{"compound": "Li₄Sr₃Mg₂Sb₂S₄", "space_group": "#164", "method": "r²SCAN+rVV10", "density [g cm⁻³]": 3.30, "ΔE vs. competing phases [meV per atom]": 72, "E_coh [eV per atom]": 3.76}
{"compound": "anatase-type zirconium(IV) oxide", "method": "DFT-r2SCAN", "density [g cm⁻³]": 4.75, "E_coh [eV per atom]": 7.48, "lab value": "ZrO2 (phase not stated): cohesive energy 7.573 eV per atom (heats of formation); ZrO2 (α, P21/c): density 5.68 g/cm³"}